DFT results

Calculations on P4Se3 in Pnma with r2SCAN+D3 yield a lattice energy of 105.8 kJ/mol and a lattice energy without the dispersion term of 32.9 kJ/mol.